Calculated properties

hafnium zirconium nickel silicide HfZrNi2Si4 (space group P4mm); r2SCAN+rVV10; unit cell volume (8 atoms): 118.9 Å³; volume per atom: 14.86 Å³
sodium gallium sulfide NaGaS2 (space group I-42d); SCAN; unit cell volume: 364.9 Å³; number of atoms in the cell: 16
MoTi2B4C (space group R-3m); DFT-r2SCAN; unit cell volume (hexagonal axes): 428.6 Å³; number of formula units Z: 6
ScTiFe3Re intermetallic (space group R3m); DFT-PBEsol (remark: not the ground state); unit cell volume (hexagonal axes, 18 atoms): 242.5 Å³
Pb2Sb2O4BrCl (space group Amm2); DFT-r2SCAN; unit cell volume (20 atoms): 391.9 Å³
Ti2VC2 (space group C2/m); DFT-r2SCAN; unit cell volume (Z = 4): 230.8 Å³
Zr2TaS5Se (space group P3m1); r2SCAN+D3(BJ); unit cell volume (9 atoms): 196.5 Å³
LaPd5 intermetallic (space group P6/mmm); DFT-PBEsol; unit cell volume: 107.6 Å³; number of formula units Z: 1
KInSb (space group C2/m); r2SCAN+rVV10; unit cell volume (12 atoms): 427.0 Å³; volume per atom: 35.58 Å³
RuPtGa2 (space group P4/mmm); PET-MAD-S 1.6 (machine-learned potential); unit cell volume: 55.87 Å³; number of formula units Z: 1
Ti2Ta5Nb intermetallic (space group I4/mmm); PET-OMAD-S (machine-learned potential); unit cell volume: 276.2 Å³; number of formula units Z: 2
calcium palladium germanide CaPdGe3 (space group Pm-3n); DFT-PBEsol; unit cell volume (Z = 8): 748.8 Å³
thallium tin lead bromide Tl2SnPbBr6 (space group R3); DFT-r2SCAN; unit cell volume (hexagonal axes, 30 atoms): 1144 Å³; volume per atom: 38.14 Å³
RhSn intermetallic (space group P213); DFT-r2SCAN; unit cell volume (8 atoms): 137.1 Å³
Ca2PI (space group R-3m); PET-OMat-S+D3(BJ) (machine-learned potential); unit cell volume (hexagonal axes): 341.3 Å³; number of atoms in the cell: 12
TaAgAl intermetallic (space group P4/nmm); PET-OMat-S (machine-learned potential); unit cell volume (Z = 2): 104.7 Å³
calcium lanthanum nickel antimonide CaLaNi2Sb2 (space group P63/mmc); DFT-r2SCAN; unit cell volume: 279.5 Å³; number of formula units Z: 2
PdCuAl2 intermetallic (space group P4/mmm); rMS-RPBEl; unit cell volume (Z = 1): 55.05 Å³; volume per atom: 13.76 Å³
platinum silicide Pt2Si3 (space group P63/mmc); AM05; unit cell volume (10 atoms): 156.9 Å³
CdMn2TiO6 (space group R3); r2SCAN+U; unit cell volume (hexagonal axes): 330.3 Å³; number of atoms in the cell: 30
Ta2Co intermetallic (space group I4/mcm); DFT-PBE; unit cell volume: 186.7 Å³; number of formula units Z: 4
vanadium zirconium niobium oxide VZr2NbO8 (space group Cmm2); PET-OMat-S (machine-learned potential); unit cell volume (Z = 2): 297.2 Å³
lanthanum gallium tungsten oxide LaGaWO6 (space group P21/c); DFT-r2SCAN; unit cell volume: 465.8 Å³; number of formula units Z: 4; volume per atom: 12.94 Å³
Cr3Ti4P6O24 (space group P-1); r2SCAN+U; unit cell volume (Z = 1): 429.2 Å³
Si6C5Ge (space group Cm); DFT-PBE; unit cell volume: 287.2 Å³; number of atoms in the cell: 24
AuBSe2 (space group I-42d); DFT-HSE06; unit cell volume (Z = 4): 301.3 Å³
copper cadmium arsenide CuCd4As3 (space group P-6m2); DFT-PBEsol; unit cell volume (8 atoms): 170.1 Å³; volume per atom: 21.26 Å³
MgRh6Si4 (space group P-6m2); PET-MAD-S 1.6 (machine-learned potential); unit cell volume (11 atoms): 154.2 Å³
Fe7Co intermetallic (space group Fmmm); DFT-PBEsol (remark: doubtful); unit cell volume (Z = 4): 323.8 Å³
Gd4GeSb7 (space group P1); PBE+U; unit cell volume (Z = 1): 332.4 Å³; volume per atom: 27.70 Å³
potassium scandium hafnium oxide KScHf2O6 (space group Pmm2); SevenNet-0 (machine-learned potential); unit cell volume: 144.2 Å³; number of formula units Z: 1; volume per atom: 14.42 Å³
BaPbTeO6 (space group P312); DFT-r2SCAN; unit cell volume (Z = 1): 149.7 Å³